Calculated properties

Q: What does HSE06, of the electrons alone, at long wavelengths give for monoclinic PbDy2Te4 in P2/m?
A: The optical anisotropy Δn is 0.112 and the RI is 2.993.